According to PET-MAD-S 1.6 (machine-learned potential), Ni2CuSn (Ama2, No. 40) has a volume of the unit cell (16 atoms) of 207.0 Å³ and a volume per atom of 12.94 Å³.
According to DFT-PBEsol, CsAgWO4 (I-4, No. 82) has a volume of the unit cell of 304.2 Å³ and a number of atoms in the cell of 14.
According to rSCAN, TlI (Fm-3m) has a volume of the unit cell (Z = 4) of 348.8 Å³.
According to DFT-PBEsol, TaRu3 (Pm-3m, No. 221) has a volume of the unit cell of 57.26 Å³ and a number of atoms in the cell of 4.